Simulation summary

r2SCAN meta-GGA predicts that AlAuTi (Immm) has a volume of the conventional unit cell (12 atoms) of 194.2 Å³.
PET-OMat-S (machine-learned potential) predicts that Co2YGe2 (I4/mmm) has a unit cell volume of 158.8 Å³ and a number of formula units Z of 2.